DFT results

When EuB4O7 (Pmn21) is calculated with r²SCAN, the ΔE$_{hull}$ is 0.0 meV per atom, the cohesive energy per atom is 6.69 eV atom⁻¹ and the D$_{calc}$ is 5.07 g/cc.

We ran r²SCAN on Bi$_{2}$Te$_{2}$O$_{7}$ (C2/m) and found that its ΔE$_{hull}$ is 52 meV per atom, its cohesive energy per atom is 3.81 eV atom⁻¹, its D$_{calc}$ is 7.04 g/cc and its energy of formation including the spin-orbit interaction is -1.082 eV atom⁻¹.

We ran r2SCAN+rVV10 on RhIBr2 (C2/m) and found that its ΔE$_{hull}$ is 0.0 meV per atom, its cohesive energy per atom is 3.05 eV atom⁻¹, its D$_{calc}$ is 5.77 g/cc and its energy of formation including the spin-orbit interaction is -0.488 eV atom⁻¹.

When KLaPuBr6 (P-31c) is calculated with r2SCAN+rVV10, the ΔE$_{hull}$ is 70 meV per atom, the cohesive energy per atom is 3.99 eV atom⁻¹, the D$_{calc}$ is 4.38 g/cc and the energy of formation including the spin-orbit interaction is -1.977 eV atom⁻¹.

We ran r2SCAN+U on Cs$_{3}$Mn$_{2}$O$_{4}$ (P2$_{1}$/c) and found that its ΔE$_{hull}$ is 0.0 meV per atom and its D$_{calc}$ is 4.89 g/cc.

We ran r2SCAN+rVV10 on K3P7 (P41) and found that its ΔE$_{hull}$ is 0.0 meV per atom, its cohesive energy per atom is 3.25 eV atom⁻¹ and its D$_{calc}$ is 2.01 g/cc.

We ran r2SCAN+U on CaAgNiF6 (C2/c) and found that its ΔE$_{hull}$ is 90 meV per atom and its D$_{calc}$ is 4.36 g/cc.

When Sr7Ge3 (P63mc) is calculated with r²SCAN, the ΔE$_{hull}$ is 61 meV per atom, the cohesive energy per atom is 2.94 eV atom⁻¹ and the D$_{calc}$ is 3.60 g/cc.

We ran r²SCAN on PbCuPuS3 (P21/m, monoclinic) and found that its ΔE$_{hull}$ is 15 meV per atom, its cohesive energy per atom is 4.32 eV atom⁻¹, its D$_{calc}$ is 7.42 g/cc and its energy of formation including the spin-orbit interaction is -1.133 eV atom⁻¹.

When K2NaScAs2 (Ibam) is calculated with r2SCAN+rVV10, the ΔE$_{hull}$ is 0.0 meV per atom, the cohesive energy per atom is 3.15 eV atom⁻¹ and the D$_{calc}$ is 2.83 g/cc.

When (N2H6)(H2PO4)2 (P21/c) is calculated with r2SCAN+rVV10, the ΔE$_{hull}$ is 63 meV per atom, the cohesive energy per atom is 4.14 eV atom⁻¹ and the D$_{calc}$ is 2.09 g/cc.

We ran r²SCAN on szaibelyite (Mg$_{2}$[B$_{2}$O$_{4}$(OH)](OH)) and found that its ΔE$_{hull}$ is 0.0 meV per atom, its cohesive energy per atom is 5.55 eV atom⁻¹ and its D$_{calc}$ is 2.76 g/cc. In experiments on it, the density is 2.65 g/cm³ (szaibelyite).